{"compound": "triclinic C2H5N3NaO4PS", "space_group": "P-1", "method": "r2SCAN+rVV10", "Vzz at the Na nucleus [×10²¹ V/m²]": -1.00, "Na quadrupolar asymmetry parameter ηQ": 0.95, "unsigned quadrupole coupling constant (QCC) of Na [MHz]": 2.51, "highest-frequency Na NQR line [MHz]": 1.43, "Vzz at the P nucleus [×10²¹ V/m²]": -5.52, "P quadrupolar asymmetry parameter ηQ": 0.84}